Calculated properties

* Ce4Ga2O4S5 (P1): r2SCAN electrons per atom (filled shells, Ce 5d) 1.4, band centre from the Fermi level (filled shells, Ce 5d) -4.27 eV, electrons per atom (filled shells, Ce 4f) 1.0, band centre from the Fermi level (filled shells, Ce 4f) -1.30 eV, electrons per atom (filled shells, Ga 4s) 1.2, band centre from the Fermi level (filled shells, Ga 4s) -5.76 eV
* Er3Ni6Ga2 (#229): r2SCAN electrons per atom (filled shells, Ga 4p) 2.5, band centre from the Fermi level (filled shells, Ga 4p) -3.39 eV
* Sr2CeNpP4 (#10): r2SCAN+rVV10 electrons per atom (filled shells, Ce 5d) 2.3, electrons per atom (filled shells, Ce 4f) 1.0, band centre from the valence band top (filled shells, Ce 4f) -0.74 eV, electrons per atom (filled shells, Np 6d) 2.5, electrons per atom (filled shells, Np 5f) 3.9, band centre from the valence band top (filled shells, Np 5f) -0.94 eV
* FeZn15 (P-6m2): r2SCAN electrons per atom (filled shells, Fe 3d) 7.0, band centre from the Fermi level (filled shells, Fe 3d) -2.53 eV, electrons per atom (filled shells, Zn 3d) 10, band centre from the Fermi level (filled shells, Zn 3d) -8.06 eV